Computed values

* Ca4AgAuN [Cmcm]: r2SCAN meta-GGA ε2 at 0.5 eV excluding the intraband (Drude) term 13, ε2 at 0.75 eV excluding the intraband (Drude) term 16, ε2 at 1 eV excluding the intraband (Drude) term 18, ε2 at 1.25 eV excluding the intraband (Drude) term 33, ε2 at 1.5 eV excluding the intraband (Drude) term 14, ε2 at 2 eV excluding the intraband (Drude) term 7.2
* tetragonal C1 Ca1 Cr1 [P4/nmm, tetragonal]: r2SCAN+rVV10 ε2 at 0.5 eV excluding the intraband (Drude) term 51, ε2 at 0.75 eV excluding the intraband (Drude) term 36, ε2 at 1 eV excluding the intraband (Drude) term 20, ε2 at 1.25 eV excluding the intraband (Drude) term 16, ε2 at 1.5 eV excluding the intraband (Drude) term 13, ε2 at 2 eV excluding the intraband (Drude) term 12
* tetragonal Ag3 Al1 Pd12 [P4/mmm, tetragonal]: r2SCAN meta-GGA ε2 at 0.5 eV excluding the intraband (Drude) term 77, ε2 at 0.75 eV excluding the intraband (Drude) term 41, ε2 at 1 eV excluding the intraband (Drude) term 31, ε2 at 1.25 eV excluding the intraband (Drude) term 25, ε2 at 1.5 eV excluding the intraband (Drude) term 22, ε2 at 2 eV excluding the intraband (Drude) term 16
* monoclinic Ta5 Ti1 [P2₁/m, monoclinic]: r2SCAN meta-GGA ε2 at 3 eV excluding the intraband (Drude) term 15, ε2 at 5 eV excluding the intraband (Drude) term 17
* Ti2IrPdAl2 [P-6m2]: r2SCAN meta-GGA ε2 at 0.5 eV excluding the intraband (Drude) term 92, ε2 at 0.75 eV excluding the intraband (Drude) term 71, ε2 at 1 eV excluding the intraband (Drude) term 42, ε2 at 1.25 eV excluding the intraband (Drude) term 31, ε2 at 1.5 eV excluding the intraband (Drude) term 26, ε2 at 2 eV excluding the intraband (Drude) term 23
* orthorhombic In2 Mg8 Rh1 [Immm, orthorhombic]: r2SCAN meta-GGA ε2 at 3 eV excluding the intraband (Drude) term 11, ε2 at 5 eV excluding the intraband (Drude) term 2.5
* NiZnSb2 [P-3m1]: r2SCAN meta-GGA ε2 at 0.5 eV excluding the intraband (Drude) term 41, ε2 at 0.75 eV excluding the intraband (Drude) term 67, ε2 at 1 eV excluding the intraband (Drude) term 53, ε2 at 1.25 eV excluding the intraband (Drude) term 47, ε2 at 1.5 eV excluding the intraband (Drude) term 48, ε2 at 2 eV excluding the intraband (Drude) term 20
* monoclinic Cu4 Er3 Sn4 [C2/m, monoclinic]: r2SCAN meta-GGA ε2 at 0.5 eV excluding the intraband (Drude) term 28, ε2 at 0.75 eV excluding the intraband (Drude) term 22, ε2 at 1 eV excluding the intraband (Drude) term 18, ε2 at 1.25 eV excluding the intraband (Drude) term 17, ε2 at 1.5 eV excluding the intraband (Drude) term 23, ε2 at 2 eV excluding the intraband (Drude) term 18
* orthorhombic Co5 Fe1 [Cmmm, orthorhombic]: r2SCAN meta-GGA ε2 at 3 eV excluding the intraband (Drude) term 18, ε2 at 5 eV excluding the intraband (Drude) term 4.3
* hexagonal Al5 Ba4 Ca1 In1 [P6̄m2, hexagonal]: r2SCAN meta-GGA ε2 at 3 eV excluding the intraband (Drude) term 14, ε2 at 5 eV excluding the intraband (Drude) term 4.1
* HfTiNi [Cmcm]: r2SCAN meta-GGA ε2 at 3 eV excluding the intraband (Drude) term 14, ε2 at 5 eV excluding the intraband (Drude) term 11
* tetragonal Cu1 La2 Ni3 Sn4 [P4̄m2, tetragonal]: r2SCAN meta-GGA ε2 at 3 eV excluding the intraband (Drude) term 10, ε2 at 5 eV excluding the intraband (Drude) term 7.8
* full-Heusler YPd₂Pb: r2SCAN meta-GGA ε2 at 0.5 eV excluding the intraband (Drude) term 78, ε2 at 0.75 eV excluding the intraband (Drude) term 21, ε2 at 1 eV excluding the intraband (Drude) term 12, ε2 at 1.25 eV excluding the intraband (Drude) term 28, ε2 at 1.5 eV excluding the intraband (Drude) term 24, ε2 at 2 eV excluding the intraband (Drude) term 9.7
* orthorhombic Ge2 La3 Ni3 [Cmcm, orthorhombic]: r2SCAN meta-GGA ε2 at 3 eV excluding the intraband (Drude) term 12, ε2 at 5 eV excluding the intraband (Drude) term 7.7
* hexagonal Ag6 Al4 Sr1 [P6̄m2, hexagonal]: r2SCAN meta-GGA ε2 at 0.5 eV excluding the intraband (Drude) term 113, ε2 at 0.75 eV excluding the intraband (Drude) term 66, ε2 at 1 eV excluding the intraband (Drude) term 39, ε2 at 1.25 eV excluding the intraband (Drude) term 26, ε2 at 1.5 eV excluding the intraband (Drude) term 16, ε2 at 2 eV excluding the intraband (Drude) term 12
* Ti6RuZn5 [Cmmm]: r2SCAN meta-GGA ε2 at 3 eV excluding the intraband (Drude) term 13, ε2 at 5 eV excluding the intraband (Drude) term 6.0
* rhombohedral Ge1 Mg2 Rh1 [R3m, rhombohedral]: r2SCAN meta-GGA ε2 at 0.5 eV excluding the intraband (Drude) term 24, ε2 at 0.75 eV excluding the intraband (Drude) term 42, ε2 at 1 eV excluding the intraband (Drude) term 26, ε2 at 1.25 eV excluding the intraband (Drude) term 21, ε2 at 1.5 eV excluding the intraband (Drude) term 17, ε2 at 2 eV excluding the intraband (Drude) term 11
* orthorhombic Ag2 Cu1 Pd6 [Fmmm, orthorhombic]: r2SCAN meta-GGA ε2 at 3 eV excluding the intraband (Drude) term 9.5, ε2 at 5 eV excluding the intraband (Drude) term 5.1
* orthorhombic Al4 La1 Ni2 Sc1 [Amm2, orthorhombic]: r2SCAN meta-GGA ε2 at 3 eV excluding the intraband (Drude) term 14, ε2 at 5 eV excluding the intraband (Drude) term 9.6
* tetragonal Al1 Cr1 Fe2 [P4mm, tetragonal]: r2SCAN meta-GGA ε2 at 0.5 eV excluding the intraband (Drude) term 90, ε2 at 0.75 eV excluding the intraband (Drude) term 67, ε2 at 1 eV excluding the intraband (Drude) term 46, ε2 at 1.25 eV excluding the intraband (Drude) term 38, ε2 at 1.5 eV excluding the intraband (Drude) term 32, ε2 at 2 eV excluding the intraband (Drude) term 25
* tetragonal Ag1 Ga6 Sr1 [P4/mmm, tetragonal]: r2SCAN meta-GGA ε2 at 0.5 eV excluding the intraband (Drude) term 71, ε2 at 0.75 eV excluding the intraband (Drude) term 40, ε2 at 1 eV excluding the intraband (Drude) term 32, ε2 at 1.25 eV excluding the intraband (Drude) term 30, ε2 at 1.5 eV excluding the intraband (Drude) term 23, ε2 at 2 eV excluding the intraband (Drude) term 21
* LaY3Cu4 [P4/mmm]: r2SCAN meta-GGA ε2 at 3 eV excluding the intraband (Drude) term 11, ε2 at 5 eV excluding the intraband (Drude) term 8.9
* tetragonal Hf1 V2 [I4/mmm, tetragonal]: r2SCAN meta-GGA ε2 at 3 eV excluding the intraband (Drude) term 16, ε2 at 5 eV excluding the intraband (Drude) term 9.8
* hexagonal In3 Ni1 Ru2 Sc3 [P6̄2m, hexagonal]: r2SCAN meta-GGA ε2 at 3 eV excluding the intraband (Drude) term 15, ε2 at 5 eV excluding the intraband (Drude) term 7.3
* Hf2ZrNi9 [P4/mmm]: r2SCAN meta-GGA ε2 at 0.5 eV excluding the intraband (Drude) term 3.2, ε2 at 0.75 eV excluding the intraband (Drude) term 14, ε2 at 1 eV excluding the intraband (Drude) term 14, ε2 at 1.25 eV excluding the intraband (Drude) term 18, ε2 at 1.5 eV excluding the intraband (Drude) term 40, ε2 at 2 eV excluding the intraband (Drude) term 41
* tetragonal As4 La2 Rh3 Sc1 [P4̄m2, tetragonal]: r2SCAN meta-GGA ε2 at 0.5 eV excluding the intraband (Drude) term 50, ε2 at 0.75 eV excluding the intraband (Drude) term 22, ε2 at 1 eV excluding the intraband (Drude) term 15, ε2 at 1.25 eV excluding the intraband (Drude) term 15, ε2 at 1.5 eV excluding the intraband (Drude) term 13, ε2 at 2 eV excluding the intraband (Drude) term 12
* orthorhombic Ge2 Ru2 Sm3 [Pbcm, orthorhombic]: r2SCAN meta-GGA ε2 at 0.5 eV excluding the intraband (Drude) term 58, ε2 at 0.75 eV excluding the intraband (Drude) term 40, ε2 at 1 eV excluding the intraband (Drude) term 36, ε2 at 1.25 eV excluding the intraband (Drude) term 32, ε2 at 1.5 eV excluding the intraband (Drude) term 29, ε2 at 2 eV excluding the intraband (Drude) term 22
* orthorhombic Ca1 Cu5 P2 [Immm, orthorhombic]: r2SCAN meta-GGA ε2 at 3 eV excluding the intraband (Drude) term 10, ε2 at 5 eV excluding the intraband (Drude) term 7.1
* monoclinic Cu2 Pd1 Sr2 [C2/m, monoclinic]: r2SCAN meta-GGA ε2 at 0.5 eV excluding the intraband (Drude) term 50, ε2 at 0.75 eV excluding the intraband (Drude) term 31, ε2 at 1 eV excluding the intraband (Drude) term 23, ε2 at 1.25 eV excluding the intraband (Drude) term 17, ε2 at 1.5 eV excluding the intraband (Drude) term 13, ε2 at 2 eV excluding the intraband (Drude) term 11
* tetragonal Ga4 Ir1 Ru2 [I4/mmm, tetragonal]: r2SCAN meta-GGA ε2 at 3 eV excluding the intraband (Drude) term 11, ε2 at 5 eV excluding the intraband (Drude) term 6.2
* CuAgZnGa [F-43m]: r2SCAN meta-GGA ε2 at 0.5 eV excluding the intraband (Drude) term 29, ε2 at 0.75 eV excluding the intraband (Drude) term 11, ε2 at 1 eV excluding the intraband (Drude) term 5.7, ε2 at 1.25 eV excluding the intraband (Drude) term 10, ε2 at 1.5 eV excluding the intraband (Drude) term 30, ε2 at 2 eV excluding the intraband (Drude) term 25
* orthorhombic Ca1 Mg4 Zn2 [Cmmm, orthorhombic]: r2SCAN meta-GGA ε2 at 3 eV excluding the intraband (Drude) term 5.7, ε2 at 5 eV excluding the intraband (Drude) term 1.8